crystal, symmetry, case, method, remark, result
GaO, Immm, +4.5% isotropic strain within the (001) plane, PET-OMat-S (machine-learned potential), -, volume per atom 15.0 A^3/atom
IrAg₂RbCl₆, R3̄, -, r²SCAN+rVV10, -, effective mass of electrons in the (001) plane 6.5 mₑ; electron effective mass along [001] 6.1 mₑ
Ru₃Ti₂Sb₂, R3m, -, DFT-HSE06, -, volume per atom 16.5 A^3/atom
Lu₂SSe₂, Immm, uniaxial [001] strain of -1%, SevenNet-0 (machine-learned potential), -, volume per atom 26.2 A^3/atom
Zn₂Fe₂LaC, P4/mmm, -, PET-OMat-S (machine-learned potential), -, lowest q = 0 optical phonon frequency ν_opt (minus sign if imaginary) 136.7 cm-1
W₂Nb₃Ba₃O₁₅, P4/m, -, optB86b-vdW, -, density 6.86 g/cm^3; energy relative to competing phases 26 meV/atom; electronic density of states at the Fermi level N(E_F) 0.15 per eV per atom
Ho₃CeNa₄S₈, R3̄m, -, r²SCAN shifted to the HSE06 gap, 4f levels left out, direct absorption edge (α = 1 μm⁻¹) 3.07 eV; computed E_onset − E_g 0.30 eV; direct absorption edge (α = 10 μm⁻¹) 5.52 eV; optical absorption coefficient for vertical transitions at a wavelength of 589 nm 0.00 per μm; limiting efficiency of a 0.5-micrometre-thick solar cell based on the direct absorption spectrum 3.3 %
BeAg₂SiS₄, I4̄, -, DFT-HSE06, -, computed direct gap E_g^dir 3.52 eV
Zn₂Si₂SbAs₃, C2, tin dopant on an antimony site (SnSb), "the study of a defect (r²SCAN, along one configuration coordinate)", -, defect electron-phonon coupling strength (Huang-Rhys S) 4.4; acceptor-related photoluminescence bandwidth (room temperature) 0.19 eV
SnBa₃O₅, I4/mcm, -, DFT-r2SCAN, has imaginary modes, clamped-ion dielectric permittivity ε(∞) 3.86; refraction index 1.96; Δn 0.008; reflectance in the transparent region below the gap 0.106; electronic contribution to the polarizability 19.4 Å³ per formula unit; wavenumber of the highest-lying longitudinal polar phonon 714 cm-1
In₆N₂AsPSb₂, Cm, -, DFT-r2SCAN, -, formation energy per atom 0.04 eV per atom
GaCoPr, Pnma, -, DFT-r2SCAN, 4f levels left out, computed E_g 0.00 eV
InIrCa₂C, P4/mmm, -, DFT-HSE06, -, computed E_g 0.00 eV
Co₂Ge₃, C2/c, -, DFT-r2SCAN, -, electronic density of states at the Fermi level N(E_F) 0.34 per eV per atom
Al₃MnY₃Si₂, P6̄2m, -, PBEsol+DMFT, not the ground state, maximum long-time d-shell magnetic moment in the paramagnetic phase 2.315 μB; largest instantaneous d-electron local moment 2.786 μB
SrSbN, P2₁/m, -, HSE12+SOC, -, computed E_g 0.00 eV
BaSi₇N₁₀, Pc, -, DFT-r2SCAN, signs depend on the cell's orientation, piezoelectric coefficient d11 -0.7 pC/N; piezoelectric coefficient d12 0.9 pC/N; piezoelectric coefficient d13 -0.2 pC/N; piezoelectric coefficient d15 -1.2 pC/N; piezoelectric coefficient d24 0.6 pC/N; piezoelectric coefficient d26 -0.4 pC/N
Ir₃HfLa₄O₁₄(101̄1) slab, R3̄m, -, DFT-r2SCAN, -, specific surface energy 1.12 J/m²
Hg₂Ge₂P₃As, C2, -, mBEEF, -, computed E_g 0.16 eV
Zr₃ScN₄, Pm3̄m, -, DFT-r2SCAN, -, λ_ep 0.60; share of the total EPC constant due to the three lowest-frequency phonon branches 17 %; superconducting transition temperature 5.6 K; anisotropic superconducting transition temperature 6.3 K; McMillan T_c 6.3 K; Allen-Dynes superconducting critical temperature 6.5 K
PdBaAs, P6̄m2, -, DFT-PBEsol, -, computed E_g 0.00 eV
Sc₃Y₂S₆, C2/m, -, r²SCAN+rVV10, -, net magnetic moment μ 0.00 μB per atom
RhI₂Cl, C2/m, -, r²SCAN+rVV10, -, E above hull 13 meV/atom; atomization energy per atom 3.05 eV per atom; density 5.50 g/cm^3; E_form (SOC) -0.529 eV per atom
Al₄Hf₃C₆, R3̄m, -, DFT-r2SCAN, -, bulk modulus B_0 205 GPa